According to r2SCAN with HSE06 band edges, In on Ti's site in In2Ti2O7 [C2/m] has a number of singly occupied orbitals in the +2 charge state of 1, a number of singly occupied orbitals in the +1 charge state of 0.00 and a number of singly occupied orbitals in the -1 charge state of 0.00. According to r2SCAN meta-GGA, Ba2Cu7(AsO4)6 [P-1] (at 300 K) has a lattice thermal conductivity of 1.9 W/m·K, a lattice thermal conductivity without isotope scattering of 1.9 W/m·K, a lattice thermal conductivity at a grain size of 100 nm of 1.5 W/m·K, a thermal diffusivity due to phonons of 0.78 mm²/s, a volumetric heat capacity at constant volume of 2.42 MJ/(m³ K) and a heat-capacity-weighted anharmonic phonon linewidth as a percentage of frequency of 3.0. According to r2SCAN+U, rhombohedral VKCs$_2$F$_6$ [R$\bar{3}$m, rhombohedral] has a distance to the convex hull of 0.0 meV/atom and a mass per unit volume of 4.22 g/cm3. Measurements on VKCs2F6 (elpasolite, Fm-3m) find a density of 4.2 g/cm³ (powder). At the HSE06 + SOC level, In0.3125Ga0.6875P/In0.0625Ga0.9375As on Al0.5625Ga0.4375As(001) shows a conduction band offset (In$_{0.0625}$Ga$_{0.9375}$As relative to In$_{0.3125}$Ga$_{0.6875}$P) of -0.345 eV, a valence band offset (In$_{0.3125}$Ga$_{0.6875}$P relative to In$_{0.0625}$Ga$_{0.9375}$As) of -0.410 eV, a theoretical bandgap of In$_{0.3125}$Ga$_{0.6875}$P of 1.939 eV and a theoretical bandgap of In$_{0.0625}$Ga$_{0.9375}$As of 1.184 eV. According to GW (G0W0 from r2SCAN), CuAl3As2Se2 [P-4m2] has a spectral weight of the quasiparticle peak at the VBM of 0.72 and a CBM quasiparticle weight Z of 0.80. According to r2SCAN meta-GGA, Zr2FeCo [P4/mmm] has a highest zero-field quadrupole resonance frequency of the Co nuclei of 1.20 MHz. At the r2SCAN meta-GGA level, Y6SiAs2S3 [C2/m] shows an occupied As 4p band center relative to the Fermi level of -3.16 eV, a 3p orbital population per S atom (occupied states) of 4.7 and an occupied S 3p band center relative to the Fermi level of -5.07 eV. At the r2SCAN+rVV10 with HSE06 band edges level, a HfO$_2$ (001) [Pbca]/matlockite-type BaHBr (001) stack shows a valence band offset (HfO$_2$ relative to BaHBr) of -2.27 eV and a conduction band offset (HfO$_2$ relative to BaHBr) of -0.342 eV. At the r2SCAN+rVV10 level, NaZn2AlSe4 [I-42m] shows an electron band mass of 0.18 m₀. According to SevenNet-l3i5 (machine-learned potential), trigonal ZnCuO$_2$ [P3m1, trigonal] has an elastic tensor component C$_{44}$ of 16.11 GPa, a polycrystalline Poisson's ratio ν (Hill average) of 0.435, a longitudinal wave speed c$_L$ in a polycrystal of 4.836 km/s, a speed of sound (shear waves, polycrystal) of 1.642 km/s and a θ$_D$^el of 242.4 K. At the r2SCAN meta-GGA level, tetragonal Zn$_3$CuNi$_2$ [P4/mmm, tetragonal] shows a C$_{11}$ of 224 GPa, a C$_{12}$ of 97.1 GPa, a C$_{13}$ of 148 GPa, a C$_{33}$ of 165 GPa, a C$_{44}$ of 108 GPa and a C$_{66}$ of 65.4 GPa. According to r2SCAN+U, orthorhombic sodium iron(II) phosphate [Pnma, orthorhombic] has a mean vibrational wavenumber of the Na sublattice of 195 1/cm, a mean vibrational wavenumber of the Fe sublattice of 189 1/cm, a mean vibrational wavenumber of the P sublattice of 646 1/cm and a mean vibrational wavenumber of the O sublattice of 498 1/cm.